First-principles data

Within DFT (PBEsol), As6B4GaIn (Cm) (remark: doubtful: it relaxed to a cell whose proportions differ from the given one's by over 8%) is found to have a unit-cell volume of 405.0 Å³ and a number of formula units Z of 2.
BaO2PdSeSr (I4/mmm) was studied in r2SCAN meta-GGA, where its volume of the unit cell equals 483.3 Å³ and its number of atoms in the cell equals 24.
Within r2SCAN meta-GGA, SSb2Sc3 (P-3m1) is found to have a unit cell volume (6 atoms) of 136.1 Å³.
Heusler FeRu2Sn was studied in r2SCAN meta-GGA, where its unit-cell volume (Z = 4) equals 236.5 Å³.
N2SnZn (R3m) was studied in PBE+D3, where its volume of the unit cell (hexagonal axes, Z = 3) equals 165.2 Å³ and its volume per atom equals 13.77 Å³.
Within r2SCAN+rVV10, Mn2S6Sn (C2/m) is found to have a conventional cell volume of 358.9 Å³, a number of atoms in the cell of 18 and a volume per atom of 19.94 Å³.
Within RPBE, Tl2BiP2S7 (C2/c) (remark: it relaxed far from the starting structure) is found to have a conventional cell volume of 3116 Å³, a number of atoms in the cell of 96 and a volume per atom of 32.46 Å³.
BaAg2Au3 (P6/mmm) was studied in DFT-LDA, where its volume of the unit cell equals 123.8 Å³ and its number of atoms in the cell equals 6.
Within r2SCAN meta-GGA, S15SbZn16 (I-43m) is found to have a unit cell volume (Z = 2) of 1284 Å³.
Within DFT (PBEsol), Ge3N2O3 (Cmcm) is found to have a conventional cell volume of 343.5 Å³ and a number of atoms in the cell of 32.
CaCo2Si2 (Pnma) was studied in r2SCAN meta-GGA, where its cell volume (20 atoms) equals 313.6 Å³.
HfNi3O5 (P2_1/c) was studied in r2SCAN+U, where its cell volume equals 748.8 Å³, its number of formula units Z equals 8 and its volume per atom equals 10.40 Å³.
Within DFT (PBEsol), Mn4NbZr (F-43m) is found to have a unit cell volume (24 atoms) of 319.4 Å³.
Within r2SCAN meta-GGA, BaO6Sc2Ti (R32) is found to have a cell volume V (hexagonal axes, Z = 3) of 396.7 Å³.
INaS4 (I4_1/amd) was studied in PBE+D4, where its cell volume V (24 atoms) equals 675.9 Å³ and its volume per atom equals 28.16 Å³.
Within r2SCAN+rVV10, Ca2Cl2S (P-3m1) is found to have a unit cell volume of 127.2 Å³ and a number of formula units Z of 1.
Within PET-OMat-S (machine-learned potential), LaPt5 (P6/mmm) is found to have a conventional cell volume (Z = 1) of 113.8 Å³.
Within r2SCAN meta-GGA, Ga2SSeTe (Cc) is found to have a unit cell volume (20 atoms) of 550.3 Å³ and a volume per atom of 27.51 Å³.
B3S4I (P3121) was studied in r2SCAN meta-GGA, where its conventional cell volume equals 782.9 Å³ and its number of atoms in the cell equals 24.
Within PET-OMAD-S+D3(BJ) (machine-learned potential), WSSe (R3m) is found to have a unit cell volume (hexagonal axes) of 158.1 Å³ and a number of formula units Z of 3.
BC2Hf3 (Cmcm) was studied in revTPSS, where its volume of the conventional unit cell (Z = 4) equals 303.1 Å³.
Au2Ag8InSn (P-1) was studied in PET-MAD-S 1.6 (machine-learned potential), where its unit-cell volume equals 219.8 Å³ and its number of atoms in the cell equals 12.
Hg2SSe (P3m1) was studied in PET-OMAD-S (machine-learned potential), where its unit cell volume equals 108.1 Å³ and its number of formula units Z equals 1.
HfS2Te2Zr (Cm) was studied in r2SCAN+D3(BJ), where its unit cell volume equals 325.4 Å³ and its number of formula units Z equals 2.